| Compound | Space group | Theory | Result |
|---|---|---|---|
| Cl9Nb3Rb2 | C2/m, monoclinic | r2SCAN+rVV10 | volume 26.1 Å^3/atom |
| BrCuHgS | Pbam, orthorhombic | DFT (r2SCAN) | calculated minimum vertical band gap in the presence of SOC 0.67 eV |
| Co2CrRh | I-4m2, tetragonal | DFT (r2SCAN) | 11 component of the elastic stiffness tensor in Voigt notation 256 GPa; 12 component of the elastic stiffness tensor in Voigt notation 134 GPa; 13 component of the elastic stiffness tensor in Voigt notation 132 GPa; 33 component of the elastic stiffness tensor in Voigt notation 263 GPa; 44 component of the elastic stiffness tensor in Voigt notation 149 GPa; 66 component of the elastic stiffness tensor in Voigt notation 145 GPa |
| AlAs3Ga4Sb2 | R3m, rhombohedral | PET-OMAD-S+D3(BJ) (machine-learned potential) | min. optical phonon freq. at Γ (imag. as negative) 32.89 cm-1 |
| Mo2Se2Te4V | P3m1, trigonal | DFT (r2SCAN) | largest on-site spin moment 1.276 μ_B |
| HfO8Sn3 | Immm, orthorhombic | DFT (r2SCAN) | ΔE_f -2.33 eV per atom |
| MgMo2O2(PO4)2 | P-1 | hybrid DFT (HSE06) | calculated bandgap energy 1.53 eV |
| GeIr5Mo4 | P21/c, monoclinic | DFT (r2SCAN) | volume 14.9 Å^3/atom |